With r2SCAN+rVV10, we obtain for C2/c SrAl4O7(100) on P21/m HfSe3(001) a work per unit area to separate the interface into two free surfaces of 0.31 J m⁻², a shortest interatomic distance across the interface of 2.93 angstrom and an interface dipole (ID) of -0.04 eV.
Calculations on Nb$_2$O$_5$(100) (C2/c)/RuAl$_2$(001) (Fddd) with r2SCAN+rVV10 yield a work per unit area to separate the interface into two free surfaces of 1.37 J m⁻², a shortest interatomic distance across the interface of 1.86 angstrom and an interface dipole (ID) of 0.67 eV.